Computed values

Task: estimate the r2SCAN meta-GGA result for trigonal Sn2Mg6Ge (space group No. 164).
Answer: magnetic moment 0.00 μB per formula unit

Q: What does r2SCAN meta-GGA give for KAg2BS3 (space group P2/c)?
A: The magnetic moment is 0.00 μB per formula unit.

Task: estimate the r2SCAN meta-GGA result for TbCo4Ga (space group P6/mmm) (remark: 4f moments left out).
Answer: magnetic moment 0.00 μB per formula unit

Task: estimate the r2SCAN+U result for double perovskite TiMnLa2O6.
Answer: magnetic moment 0.00 μB per formula unit